Computed values

orthorhombic La4O4Se3 in #38 by r2SCAN => maximum phonon frequency 523 1/cm, frequency of the uppermost LO branch as q → 0 508 1/cm, centroid of the phonon DOS 211 1/cm, first-moment Debye temperature 406 K, max. phononic bandgap width 40 1/cm, ZPE 39.3 meV per atom
Sn3AsTe2 in I4/mmm by r2SCAN+rVV10 => C_abs/V of a small sphere in water (400–700 nm) 8.5 μm²/μm³, C_abs/V of a small sphere in water (700–1350 nm) 2.0 μm²/μm³